DFT results

At the rev-vdW-DF2 level, GaAs3Sb4Se4Te8 (No. 6) shows a volume of the unit cell of 568.9 Å³ and a number of formula units Z of 1.

At the r²SCANh level, GaTi8Nb8Sb7O48 (No. 1) shows a volume of the unit cell (Z = 1) of 881.3 Å³.